r2SCAN+rVV10 predicts that AgTaSb₂Te₆ (P1) has a conventional cell volume of 1182 Å³, a number of formula units Z of 4 and a volume per atom of 29.56 Å³.
r2SCAN+U predicts that Fe₃VO₇ (R3) has a conventional cell volume (hexagonal axes) of 388.7 Å³ and a number of atoms in the cell of 33.
MACE-MPA-0+D3(BJ) (machine-learned potential) gives YAuOS (Cmme) a conventional cell volume of 269.9 Å³ and a number of atoms in the cell of 16.
r2SCAN meta-GGA gives rhombohedral BaTiO₃ a conventional cell volume (hexagonal axes, Z = 3) of 197.2 Å³.
r2SCAN meta-GGA gives Zn₆NAsBi₂ (Fm3̄m) a conventional cell volume (Z = 4) of 757.3 Å³.
r2SCAN meta-GGA gives Ba₂AuSb (R3̄m) a conventional cell volume (hexagonal axes) of 423.8 Å³ and a number of formula units Z of 3.
GFN1-xTB (tight binding) gives SiGe (P2₁) a conventional cell volume of 255.2 Å³ and a number of formula units Z of 6.
PET-OMat-S (machine-learned potential) predicts that Ti₃C₂F (P4̄m2) has a conventional cell volume of 69.56 Å³ and a number of formula units Z of 1.
rev-vdW-DF2 predicts that In₃SnPS₃ (P3m1) has a conventional cell volume of 216.4 Å³ and a number of formula units Z of 1.
GGA-PBE predicts that Na2IrO3 (C2/m) has a conventional cell volume (Z = 4) of 281.9 Å³.
GGA-PBEsol predicts that PdHg₂Al (Pm) has a conventional cell volume of 150.9 Å³ and a number of formula units Z of 2.
r2SCAN+rVV10 gives KAg2NbS4 (Pma2) a conventional cell volume of 452.0 Å³ and a number of formula units Z of 2.
r2SCAN meta-GGA gives ZrGa₂Al₃ (C2/c) a conventional cell volume of 406.3 Å³, a number of atoms in the cell of 24 and a volume per atom of 16.93 Å³.
r2SCAN meta-GGA predicts that Sr₆InGa₂Si₃ (C2) has a conventional cell volume of 727.8 Å³, a number of atoms in the cell of 24 and a volume per atom of 30.32 Å³.
PET-MAD-S 1.6 (machine-learned potential) gives Li₂CsICl₂ (I4̄2m) a conventional cell volume of 703.3 Å³, a number of atoms in the cell of 24 and a volume per atom of 29.30 Å³.
GGA-PBEsol predicts that RbN3 (P4/mmm) has a conventional cell volume of 76.73 Å³ and a number of formula units Z of 1.
PET-MAD-S 1.6 (machine-learned potential) predicts that YPo (Fm3̄m) has a conventional cell volume of 253.4 Å³ and a number of atoms in the cell of 8.
PET-MAD-S 1.6+D3(BJ) (machine-learned potential) predicts that ZrSi₃O₈ (P2/m) has a conventional cell volume (Z = 1) of 106.9 Å³.
GGA-PBEsol gives Sr₃P₄ (Fdd2) a conventional cell volume (Z = 8) of 1409 Å³.
r2SCAN meta-GGA gives AlPt2In (Cmcm) a conventional cell volume (16 atoms) of 280.7 Å³.
HSE06 hybrid DFT gives Cu₂CdGeSe₃Te (Cm) a conventional cell volume (Z = 2) of 395.2 Å³ and a volume per atom of 24.70 Å³.
GFN1-xTB (tight binding) gives Ga5P2As3 (Imm2) a conventional cell volume of 466.6 Å³, a number of atoms in the cell of 20 and a volume per atom of 23.33 Å³.
GGA-PBEsol gives HfNb₃N₄ (I4/mmm) a conventional cell volume (Z = 2) of 171.7 Å³.
r2SCAN meta-GGA predicts that CsRbAg₆Te₄ (C2/m) has a conventional cell volume of 911.0 Å³ and a number of formula units Z of 2.